Calculated properties

BaCuScTe3 (space group Cmcm, No. 63), hole carriers by HSE06+SOC → peak relaxation-time-normalized power factor at 300 K with S at least 100 μV K⁻¹ in absolute value 2.3 ×10¹⁰ W/(m K² s), peak relaxation-time-normalized power factor at 600 K with S at least 100 μV K⁻¹ in absolute value 10 ×10¹⁰ W/(m K² s)
2H-LiNbS2 (space group P63/mmc), electrons by r2SCAN+SOC (remark: The undoped crystal's own electrons and holes change the coefficient by 10 μV/K or more up to 10¹⁹ per cm³ at 900 K, and the second set's often at heavier doping and lower temperature too. Those values hang on the gap, and on giving electrons and holes the same relaxation time. r2SCAN usually makes a gap too narrow. HSE06 gives these bands a gap of 1.14 eV) → maximum power factor divided by relaxation time at 300 K 19 ×10¹⁰ W/(m K² s), maximum power factor divided by relaxation time at 600 K 53 ×10¹⁰ W/(m K² s), maximum power factor divided by relaxation time at 900 K 82 ×10¹⁰ W/(m K² s)
ZB InAs, electrons in the conduction band by HSE06+SOC → maximum power factor divided by relaxation time at 300 K 0.57 ×10¹⁰ W/(m K² s), maximum power factor divided by relaxation time at 600 K 1.7 ×10¹⁰ W/(m K² s), maximum power factor divided by relaxation time at 900 K 3.2 ×10¹⁰ W/(m K² s)
stannite-type Cu2ZnSiTe4, electrons in the conduction band by r2SCAN+SOC (remark: The undoped crystal's own electrons and holes change the coefficient by 10 μV/K or more up to 10¹⁸ per cm³ at 600 K and up to 10¹⁹ at 900 K, and the second set's often at heavier doping and lower temperature too. Those values hang on the gap, and on giving electrons and holes the same relaxation time. r2SCAN usually makes a gap too narrow. HSE06 gives these bands a gap of 0.84 eV) → maximum power factor divided by relaxation time at 300 K 4.3 ×10¹⁰ W/(m K² s), maximum power factor divided by relaxation time at 600 K 16 ×10¹⁰ W/(m K² s), maximum power factor divided by relaxation time at 900 K 29 ×10¹⁰ W/(m K² s)
defect spinel Zn2Ti3O8, electrons in the conduction band by r2SCAN+SOC → maximum power factor divided by relaxation time at 300 K 3.6 ×10¹⁰ W/(m K² s), maximum power factor divided by relaxation time at 600 K 8.5 ×10¹⁰ W/(m K² s)
ScGeSe3 (space group Cmc2_1, No. 36), hole carriers by HSE06+SOC → maximum power factor divided by relaxation time at 300 K 0.097 ×10¹⁰ W/(m K² s), maximum power factor divided by relaxation time at 600 K 0.16 ×10¹⁰ W/(m K² s), maximum power factor divided by relaxation time at 900 K 0.12 ×10¹⁰ W/(m K² s)
Ca2V2O7 (space group C2/m, No. 12), hole carriers by r2SCAN+SOC → maximum power factor divided by relaxation time at 300 K 14 ×10¹⁰ W/(m K² s), maximum power factor divided by relaxation time at 600 K 19 ×10¹⁰ W/(m K² s), maximum power factor divided by relaxation time at 900 K 19 ×10¹⁰ W/(m K² s)
Ca3V2O8 (space group C2/m, No. 12), electrons in the conduction band by HSE06+SOC → maximum power factor divided by relaxation time at 300 K 12 ×10¹⁰ W/(m K² s), maximum power factor divided by relaxation time at 600 K 20 ×10¹⁰ W/(m K² s), maximum power factor divided by relaxation time at 900 K 22 ×10¹⁰ W/(m K² s)
Cs2LiPO4 (space group Cmc2_1, No. 36), hole carriers by r2SCAN+SOC (remark: The holes are so heavy that they may hop rather than move in bands, which the calculation assumes) → maximum power factor divided by relaxation time at 300 K 9.9 ×10¹⁰ W/(m K² s), maximum power factor divided by relaxation time at 600 K 12 ×10¹⁰ W/(m K² s), maximum power factor divided by relaxation time at 900 K 12 ×10¹⁰ W/(m K² s)
ZnGa4As4S (space group R3m, No. 160), hole carriers by HSE06+SOC → maximum power factor divided by relaxation time at 300 K 3.0 ×10¹⁰ W/(m K² s), maximum power factor divided by relaxation time at 600 K 8.8 ×10¹⁰ W/(m K² s), maximum power factor divided by relaxation time at 900 K 18 ×10¹⁰ W/(m K² s)
Ca4SnSe5 (space group C2/m), holes by HSE06+SOC → maximum power factor divided by relaxation time at 300 K 8.0 ×10¹⁰ W/(m K² s), maximum power factor divided by relaxation time at 600 K 16 ×10¹⁰ W/(m K² s), maximum power factor divided by relaxation time at 900 K 18 ×10¹⁰ W/(m K² s)
BiTaO4 (space group I4_1/a, No. 88), hole carriers by HSE06+SOC → maximum power factor divided by relaxation time at 300 K 19 ×10¹⁰ W/(m K² s), maximum power factor divided by relaxation time at 600 K 40 ×10¹⁰ W/(m K² s), maximum power factor divided by relaxation time at 900 K 59 ×10¹⁰ W/(m K² s)
MgSc2HfO6 (space group R3, No. 146), electrons in the conduction band by HSE06+SOC → maximum power factor divided by relaxation time at 300 K 35 ×10¹⁰ W/(m K² s), maximum power factor divided by relaxation time at 600 K 54 ×10¹⁰ W/(m K² s), maximum power factor divided by relaxation time at 900 K 62 ×10¹⁰ W/(m K² s)
TlPrTe2 (space group R-3m, No. 166), hole carriers by hybrid DFT (HSE06) → maximum power factor divided by relaxation time at 300 K 1.8 ×10¹⁰ W/(m K² s), maximum power factor divided by relaxation time at 600 K 5.0 ×10¹⁰ W/(m K² s), maximum power factor divided by relaxation time at 900 K 9.6 ×10¹⁰ W/(m K² s)
BaTe3 (space group P-42_1m, No. 113), electrons in the conduction band by r2SCAN+SOC (remark: The undoped crystal's own electrons and holes change the coefficient by 10 μV/K or more up to 10¹⁸ per cm³ at 900 K, and the second set's often at heavier doping and lower temperature too. Those values hang on the gap, and on giving electrons and holes the same relaxation time. r2SCAN usually makes a gap too narrow. HSE06 gives these bands a gap of 1.38 eV) → maximum power factor divided by relaxation time at 300 K 10 ×10¹⁰ W/(m K² s), maximum power factor divided by relaxation time at 600 K 24 ×10¹⁰ W/(m K² s), maximum power factor divided by relaxation time at 900 K 39 ×10¹⁰ W/(m K² s)
Li2TeO4 (space group P4_122, No. 91), hole carriers by r2SCAN+SOC (remark: The holes are so heavy that they may hop rather than move in bands, which the calculation assumes) → maximum power factor divided by relaxation time at 300 K 7.8 ×10¹⁰ W/(m K² s), maximum power factor divided by relaxation time at 600 K 9.3 ×10¹⁰ W/(m K² s), maximum power factor divided by relaxation time at 900 K 9.0 ×10¹⁰ W/(m K² s)
BaBi2O6 (space group P-31m, No. 162), hole carriers by HSE06+SOC → maximum power factor divided by relaxation time at 300 K 26 ×10¹⁰ W/(m K² s)
Zn2Ge2AsP3 (space group C2, No. 5), hole carriers by r2SCAN+SOC → maximum power factor divided by relaxation time at 300 K 13 ×10¹⁰ W/(m K² s), maximum power factor divided by relaxation time at 600 K 40 ×10¹⁰ W/(m K² s), maximum power factor divided by relaxation time at 900 K 73 ×10¹⁰ W/(m K² s)
BeGeAsP (space group Cc, No. 9), hole carriers by r2SCAN+SOC (remark: The undoped crystal's own electrons and holes change the coefficient by 10 μV/K or more up to 10¹⁸ per cm³ at 900 K, and the second set's often at heavier doping and lower temperature too. Those values hang on the gap, and on giving electrons and holes the same relaxation time. r2SCAN usually makes a gap too narrow. HSE06 gives these bands a gap of 1.33 eV) → maximum power factor divided by relaxation time at 300 K 9.8 ×10¹⁰ W/(m K² s), maximum power factor divided by relaxation time at 600 K 34 ×10¹⁰ W/(m K² s), maximum power factor divided by relaxation time at 900 K 64 ×10¹⁰ W/(m K² s)
Rb2Be2Si2O7 (space group Pnn2), electrons by HSE06+SOC → maximum power factor divided by relaxation time at 600 K 8.1 ×10¹⁰ W/(m K² s), maximum power factor divided by relaxation time at 900 K 15 ×10¹⁰ W/(m K² s)
orthorhombic NaClO4, electrons in the conduction band by r2SCAN+SOC → maximum power factor divided by relaxation time at 300 K 3.2 ×10¹⁰ W/(m K² s), maximum power factor divided by relaxation time at 600 K 8.9 ×10¹⁰ W/(m K² s), maximum power factor divided by relaxation time at 900 K 16 ×10¹⁰ W/(m K² s)
Na2TiGeO5 (space group P4/nmm, No. 129), hole carriers by r2SCAN+SOC → maximum power factor divided by relaxation time at 300 K 11 ×10¹⁰ W/(m K² s), maximum power factor divided by relaxation time at 600 K 19 ×10¹⁰ W/(m K² s), maximum power factor divided by relaxation time at 900 K 23 ×10¹⁰ W/(m K² s)
BOS (space group P1, No. 1), electrons in the conduction band by r2SCAN+SOC → maximum power factor divided by relaxation time at 300 K 81 ×10¹⁰ W/(m K² s), maximum power factor divided by relaxation time at 600 K 130 ×10¹⁰ W/(m K² s), maximum power factor divided by relaxation time at 900 K 170 ×10¹⁰ W/(m K² s)
LaPdScTe3 (space group P2_1/m, No. 11), hole carriers by r2SCAN+SOC (remark: The undoped crystal's own electrons and holes change the coefficient by 10 μV/K or more up to 10²⁰ per cm³ at 300 K, up to 10²⁰ at 600 K and up to 10²⁰ at 900 K, and the second set's often at heavier doping and lower temperature too. Those values, of which some even have their sign reversed, hang on the overlap, and on giving electrons and holes the same relaxation time. r2SCAN can close a real gap. HSE06 gives these bands no gap) → maximum power factor divided by relaxation time at 300 K 1.5 ×10¹⁰ W/(m K² s), maximum power factor divided by relaxation time at 600 K 2.2 ×10¹⁰ W/(m K² s), maximum power factor divided by relaxation time at 900 K 2.7 ×10¹⁰ W/(m K² s)